DFT results

the cesium yttrium uranium selenide Cs4Y3USe8 (R-3m) was studied in r²SCAN+rVV10, where its average Bader volume per Cs atom equals 37.0 Å^3, its average Bader volume per Y atom equals 15.6 Å^3, its average Bader volume per U atom equals 22.7 Å^3 and its average Bader volume per Se atom equals 37.8 Å^3.
the Y-Co-Al compound YCo2Al9 (P6/mmm) was studied in DFT-r2SCAN, where its average Bader volume per Y atom equals 19.5 Å^3, its average Bader volume per Co atom equals 33.9 Å^3 and its average Bader volume per Al atom equals 12.6 Å^3.
Within r²SCAN+rVV10, TaW2Se2S4 (P3m1) is found to have an average Bader volume per Ta atom of 13.1 Å^3, an average Bader volume per W atom of 13.2 Å^3, an average Bader volume per Se atom of 25.5 Å^3 and an average Bader volume per S atom of 22.3 Å^3.
Rb2KAlP2 (Ibam) was studied in r²SCAN+rVV10, where its average Bader volume per Rb atom equals 31.4 Å^3, its average Bader volume per K atom equals 21.1 Å^3, its average Bader volume per Al atom equals 7.1 Å^3 and its average Bader volume per P atom equals 43.6 Å^3.